DFT results

| Compound | Space group | Theory | Result |
|---|---|---|---|
| Cr1 In1 O2 | C2/m, no. 12 | r²SCAN | unit cell volume (Z = 2) 101.1 Å³; volume per atom 12.64 Å³ |
| polar orthorhombic zirconia | - | LDA | unit cell volume 132.1 Å³; number of formula units Z 4; volume per atom 11.01 Å³ |
| L12 AuCu<sub>3</sub> | Pm-3m, no. 221 | PBEsol | unit cell volume (4 atoms) 51.22 Å³ |
| Li5AgCu4 | Cmmm | PBEsol | unit cell volume (20 atoms) 268.3 Å³ |
| Al2 N5 Sc3 | I4/mmm, no. 139 | optB86b-vdW | unit cell volume 205.9 Å³; number of atoms in the cell 20 |
| Sr2PtPd3Ga4 | P-4m2 | r²SCAN | unit cell volume 199.2 Å³; number of formula units Z 1; volume per atom 19.92 Å³ |
| Ce1 K2 O9 Si3 | P6<sub>3</sub>/m, no. 176 | r²SCAN | unit cell volume (Z = 2) 456.3 Å³ |
| Ce1 Ni1 Sn1 | F-43m, no. 216 | r²SCAN | unit cell volume (12 atoms) 267.6 Å³; volume per atom 22.30 Å³ |
| Mg2Si2PSb3 | C2 | PBEsol | unit cell volume 435.1 Å³; number of formula units Z 2; volume per atom 27.19 Å³ |
| hexagonal close-packed aluminum | - | EAM (force field) | unit cell volume 34.11 Å³; number of atoms in the cell 2; volume per atom 17.06 Å³ |
| In1 Lu1 O3 | R-3c, no. 167 | r²SCAN | unit cell volume (hexagonal axes, 30 atoms) 414.8 Å³ |
| C1 In1 | Fm-3m, no. 225 | PBEsol | unit cell volume 108.3 Å³; number of formula units Z 4 |